First-principles data

Task: estimate the Boltzmann equation in PET-OMat, on a structure that the potential relaxed and DFT didn't result for Cu$_2$O$_6$PbW [Pbca] (temperature: 300).
Answer: average phonon thermal conductivity at 300 K from Boltzmann transport with an ML potential 0.94 W/(m·K), lattice thermal conductivity (LTC) along the highest-LTC direction, MLFF-based BTE, 300 K 1.27 W/(m·K), phonon thermal conductivity κ$_{ph}$ in the direction where it is lowest, from the Boltzmann equation with an ML potential at 300 K 0.67 W/(m·K), ratio of κ$_L$ along the most conductive direction to that along the least conductive at 300 K (Boltzmann transport, ML interatomic potential) 1.91, average lattice thermal conductivity without isotope scattering at 300 K from the Boltzmann transport equation with a machine-learned interatomic potential 0.94 W/(m·K) and MLIP-BTE average phonon linewidth normalized by frequency at 300 K 3.39 %

Task: estimate the Boltzmann equation in PET-OMat, on a structure that the potential relaxed and DFT didn't result for MgNiO$_2$ [P4/mmm] (temperature: 300) (remark: without scattering by spins).
Answer: average phonon thermal conductivity at 300 K from Boltzmann transport with an ML potential 32.85 W/(m·K), lattice thermal conductivity (LTC) along the highest-LTC direction, MLFF-based BTE, 300 K 33.91 W/(m·K), phonon thermal conductivity κ$_{ph}$ in the direction where it is lowest, from the Boltzmann equation with an ML potential at 300 K 30.75 W/(m·K), ratio of κ$_L$ along the most conductive direction to that along the least conductive at 300 K (Boltzmann transport, ML interatomic potential) 1.10, average lattice thermal conductivity without isotope scattering at 300 K from the Boltzmann transport equation with a machine-learned interatomic potential 34.09 W/(m·K) and κ$_L$ along a at 300 K (MLIP, BTE) 33.91 W/(m·K)

Q: What does Boltzmann equation in PET-MAD, on a structure that the potential relaxed and DFT didn't give for Mg$_7$S$_3$Se$_4$ [R$\bar{3}$] (temperature: 300)?
A: The average phonon thermal conductivity at 300 K from Boltzmann transport with an ML potential is 3.00 W/(m·K), the lattice thermal conductivity (LTC) along the highest-LTC direction, MLFF-based BTE, 300 K is 3.11 W/(m·K), the phonon thermal conductivity κ$_{ph}$ in the direction where it is lowest, from the Boltzmann equation with an ML potential at 300 K is 2.95 W/(m·K), the ratio of κ$_L$ along the most conductive direction to that along the least conductive at 300 K (Boltzmann transport, ML interatomic potential) is 1.05, the average lattice thermal conductivity without isotope scattering at 300 K from the Boltzmann transport equation with a machine-learned interatomic potential is 3.03 W/(m·K) and the MLIP-BTE average phonon linewidth normalized by frequency at 300 K is 3.07 %.

Q: What does Boltzmann equation in PET-MAD, on a structure that the potential relaxed and DFT didn't give for CdTe [F$\bar{4}$3m] (temperature: 300, grain: 20)?
A: The average phonon thermal conductivity at 300 K from Boltzmann transport with an ML potential is 5.56 W/(m·K), the lattice thermal conductivity (LTC) along the highest-LTC direction, MLFF-based BTE, 300 K is 5.56 W/(m·K), the phonon thermal conductivity κ$_{ph}$ in the direction where it is lowest, from the Boltzmann equation with an ML potential at 300 K is 5.56 W/(m·K), the ratio of κ$_L$ along the most conductive direction to that along the least conductive at 300 K (Boltzmann transport, ML interatomic potential) is 1.00, the average lattice thermal conductivity without isotope scattering at 300 K from the Boltzmann transport equation with a machine-learned interatomic potential is 5.67 W/(m·K) and the MLIP-BTE average phonon linewidth normalized by frequency at 300 K is 3.17 %.
When it is measured, the thermal conductivity is 6.3 W/(m K).

Task: estimate the Boltzmann equation in PET-OMat, on a structure that the potential relaxed and DFT didn't result for CaCeN$_4$Y$_2$ [C2/m] (temperature: 300).
Answer: average phonon thermal conductivity at 300 K from Boltzmann transport with an ML potential 6.95 W/(m·K), lattice thermal conductivity (LTC) along the highest-LTC direction, MLFF-based BTE, 300 K 8.46 W/(m·K), phonon thermal conductivity κ$_{ph}$ in the direction where it is lowest, from the Boltzmann equation with an ML potential at 300 K 5.85 W/(m·K), ratio of κ$_L$ along the most conductive direction to that along the least conductive at 300 K (Boltzmann transport, ML interatomic potential) 1.45, average lattice thermal conductivity without isotope scattering at 300 K from the Boltzmann transport equation with a machine-learned interatomic potential 6.96 W/(m·K) and MLIP-BTE average phonon linewidth normalized by frequency at 300 K 2.51 %